Calculated properties

| Formula | Space group | Case | Functional | Remark | Result | experimental value |
|---|---|---|---|---|---|---|
| yttrium magnesium scandium selenide YMgSc4Se8 | R3m, rhombohedral | - | r2SCAN+rVV10 | - | intraband plasma frequency 1.84 eV; rms band velocity at the Fermi level 2.83 ×10⁵ m/s; bulk resistivity × electron mean free path 42.3 ×10⁻¹⁶ Ω m²; minimum plasma frequency 1.80 eV; max. plasma freq. 1.86 eV; best-axis ρλ 41.6 ×10⁻¹⁶ Ω m² | - |
| Heusler Pd2TiSn | Fm-3m | - | DFT-r2SCAN | elastically unstable | stiffness matrix element C11 150 GPa; stiffness matrix element C12 169 GPa; stiffness matrix element C44 71.6 GPa | - |
| Sc3Ru2Zn | P-3m1 | - | DFT-r2SCAN | - | imaginary dielectric function ε_2 (interband only) at 3 eV 13; imaginary dielectric function ε_2 (interband only) at 5 eV 9.7 | - |
| scandium titanium nitride Sc4TiN5 | I4/mmm, tetragonal | (001) surface plane | DFT-r2SCAN | - | r2SCAN molecular adsorption energy of NH3 -0.59 eV | - |
| intermetallic YMo2Fe10 | Immm, orthorhombic | - | DFT-r2SCAN | - | bulk resistivity times mean free path along the axis where the product is largest 23.1 ×10⁻¹⁶ Ω m²; current spin polarization 16 % | - |
| Sc2WIr5B2 | P4/mbm | 193Ir Mössbauer spectrum | DFT-r2SCAN | - | mean isomer shift δ with respect to metallic iridium 0.58 mm/s | - |
| Ag2CdSiS4 | Pmn21 | -2.4% biaxial strain in the (010) plane | DFT-r2SCAN | - | lowest q = 0 optical phonon frequency ν_opt (minus sign if imaginary) 28.10 cm^-1; mean clamped-ion dielectric constant 5.823; long-wavelength index of refraction (isotropic average) 2.413 | - |
| C14H16O5 | P-1 | - | r2SCAN+rVV10 | - | mean Bader atomic volume of carbon 8.8 Å³; mean Bader atomic volume of hydrogen 5.8 Å³; mean Bader atomic volume of oxygen 15.6 Å³ | - |
| intermetallic Zr3Au4Al2 | C2/m, monoclinic | - | DFT-r2SCAN | - | intraband plasma frequency 4.27 eV; rms band velocity at the Fermi level 5.50 ×10⁵ m/s; bulk resistivity × electron mean free path 15.5 ×10⁻¹⁶ Ω m²; minimum plasma frequency 3.07 eV; max. plasma freq. 5.96 eV; best-axis ρλ 8.36 ×10⁻¹⁶ Ω m² | - |
| GdTbO2S | P3m1, trigonal | - | DFT-r2SCAN | 4f levels left out | energy above the convex hull 1 meV atom⁻¹; calculated density 7.47 g/cm^3; net magnetic moment excluding Tb 4f moments 0.00 μB per formula unit | - |
| cesium manganese zirconium selenide CsMnZrSe3 | Cmcm, orthorhombic | - | r2SCAN+rVV10 | - | absolute value of eQV_zz/h at the manganese nucleus 25.8 MHz; highest zero-field quadrupole resonance frequency of the Mn nuclei 7.72 MHz; EFG V_zz (Zr) 1.70 ×10²¹ V/m²; Zr-site field-gradient asymmetry parameter 0.17; absolute value of eQV_zz/h at the zirconium nucleus 7.24 MHz; highest zero-field quadrupole resonance frequency of the Zr nuclei 2.16 MHz | - |
| tetragonal scheelite BiVO4 | - | - | DFT-PBEsol | - | lowest q = 0 optical phonon frequency ν_opt (minus sign if imaginary) 69.74 cm^-1; mean clamped-ion dielectric constant 7.199; long-wavelength index of refraction (isotropic average) 2.683; n_e − n_o -0.223 | BiVO4 (phase not stated): refractive index = 2.45 (at 670 nm, mean index) |
| intermetallic Sc5TiIn6(001) | Immm, orthorhombic | 13.3 Å slab | vdW-DF | - | computed E_g 0.00 eV | - |
| film of cubic Mo3Ga(100) on triclinic Ca2V2O7(100) | - | - | r2SCAN+rVV10 with HSE06 band edges | this method failed a lab check: a barrier's change between two metals on one substrate | n-type Schottky barrier height 0.834 eV; p-type Schottky barrier height 3.68 eV | - |
| Ni2CuGa2 | P4/mbm | - | DFT-r2SCAN | - | absolute value of eQV_zz/h at the copper nucleus 5.10 MHz; highest zero-field quadrupole resonance frequency of the Cu nuclei 2.55 MHz; EFG V_zz (Ga) -3.83 ×10²¹ V/m²; Ga-site field-gradient asymmetry parameter 0.06; absolute value of eQV_zz/h at the gallium nucleus 15.8 MHz; highest zero-field quadrupole resonance frequency of the Ga nuclei 7.93 MHz | - |
| nitrogen replacing silicon at the interface between Ti5Si3(10-11) and Si(001) | - | impurity sheet density 1.69×10¹⁴ cm⁻² | DFT-HSE06 | another sort of site lies lower; the contact is strongly strained; an idealized interface; the same calculation in r2SCAN failed its lab check | dopant segregation energy (interface minus Si bulk) -4.57 eV; segregation energy from bulk Ti5Si3 -3.83 eV; transfer energy from bulk Si to bulk Ti5Si3 -0.75 eV | - |
| yttrium uranium plutonium oxide Y2UPuO8 | Pmmm, orthorhombic | - | r2SCAN+U | - | saturation magnetisation μ_0M_s 0.31 T | - |
| intermetallic Mg4ZnSn | P4/mmm, tetragonal | - | r2SCAN+SOC | - | computed E_g 0.00 eV | - |
| 3R-CuScO2 | - | - | DFT-r2SCAN | - | average linear coefficient of thermal expansion (CTE) at 100 K -0.4 ppm/K; average linear coefficient of thermal expansion (CTE) at 200 K 2.3 ppm/K; average linear coefficient of thermal expansion (CTE) at 300 K 3.8 ppm/K; average linear coefficient of thermal expansion (CTE) at 400 K 4.6 ppm/K; average linear coefficient of thermal expansion (CTE) at 500 K 5.1 ppm/K; average linear coefficient of thermal expansion (CTE) at 700 K 5.5 ppm/K | - |
| strontium rhodium nickel antimonide Sr2Rh4NiSb3 | P-4m2, tetragonal | - | DFT-PBEsol | - | D(E) averaged from about 0.4 eV below to about 0.4 eV above E_F 0.783 states/eV per atom; electron spin polarization in an energy window around E_F -7.48 %; largest single-site spin moment (m_max) 0.417 μB | - |
| Hf2TiIrAu2Al3 | Amm2, orthorhombic | - | DFT-r2SCAN | - | bulk modulus 158 GPa | - |
| HgIn2S2 | P-3m1 | (0001) surface | DFT-r2SCAN | - | E_surf 0.03 J/m^2 | - |
| bismuth manganese oxide BiMnO3 | P2_1/c, monoclinic | - | r2SCAN+U | - | 6s-projected electron count per Bi site in the occupied bands 1.8; occupied Bi 6s band center relative to the valence band maximum -9.43 eV; 6p-projected electron count per Bi site in the occupied bands 1.3; occupied Bi 6p band center relative to the valence band maximum -4.69 eV; 3d-projected electron count per Mn site in the occupied bands 4.9; occupied Mn 3d band center relative to the valence band maximum -4.18 eV | - |
| BaNbO2(AsO4) | P21/c | - | DFT-r2SCAN | - | frequency of the strongest IR mode 689 cm^-1; infrared intensity I_IR of the strongest IR-active phonon 932 km/mol; IR intensity summed over all modes 6894 km/mol; highest longitudinal-optic (LO) polar mode frequency 927 cm^-1 | - |
| PdPuOTe2 | P4/nmm | - | DFT-r2SCAN | - | bulk resistivity times mean free path along the axis where the product is largest 65.4 ×10⁻¹⁶ Ω m²; current spin polarization -52 % | - |
| Ti3P-type Ta3Si(001) | - | outermost layer Ta (out of TaSi), subsurface Si (out of TaSi) and Ta | DFT-r2SCAN | - | vacuum work function 4.38 eV | - |
| La2Mg3Zn | R-3m | - | DFT-r2SCAN | - | shortest Mg–Mg distance 3.01 angstrom; minimum magnesium–zinc bond distance d_min 3.03 angstrom; minimum lanthanum–magnesium bond distance d_min 3.51 angstrom | - |
| C15H12CoN6O3 | P-1, triclinic | - | r2SCAN+rVV10 | - | exfoliation energy 17.4 meV Å⁻²; energy of exfoliation 34 meV atom⁻¹; ionization potential of the 2D sheet 5.01 eV; monolayer EA 3.85 eV; M_tot (monolayer) 3 μB per formula unit | - |
| AuOF | R-3, rhombohedral | at 600 kelvin | DFT-r2SCAN | - | upper cut-off frequency enclosing 50% of the integrated spectral thermal conductivity κ(ω) for 100 nm grains 28 cm^-1; upper cut-off frequency enclosing 90% of the integrated spectral thermal conductivity κ(ω) for 100 nm grains 73 cm^-1 | - |
| manganese iridium silicide Mn2IrSi | I-4m2, tetragonal | - | DFT-r2SCAN | - | imaginary dielectric function ε_2 (interband only) at 0.5 eV 43; imaginary dielectric function ε_2 (interband only) at 0.75 eV 40; imaginary dielectric function ε_2 (interband only) at 1 eV 29; imaginary dielectric function ε_2 (interband only) at 1.25 eV 30; imaginary dielectric function ε_2 (interband only) at 1.5 eV 27; imaginary dielectric function ε_2 (interband only) at 2 eV 23 | - |
| intermetallic Ca3In2Ga4 | C2/m, monoclinic | - | DFT-r2SCAN | - | bare Drude plasma energy 3.37 eV; smallest principal Drude plasma energy ħω_p 2.45 eV; lowest plasmon energy 12.40 eV; absorptance averaged over the solar spectrum in the opaque limit 43 %; T_lum (film thickness 10 nm) 18 %; hyperbolic spectral bandwidth Δ(ħω) 0.00 eV | - |
| intermetallic CrNi2Pd | P4/mmm, tetragonal | - | LDA+SOC | - | net magnetization 0.55 Bohr magnetons per atom | - |